Calculated properties

Zn2SiO4-V (space group Imma) was studied in DFT-r2SCAN, where its unit cell volume (56 atoms) equals 553.3 Å³ and its volume per atom equals 9.880 Å³.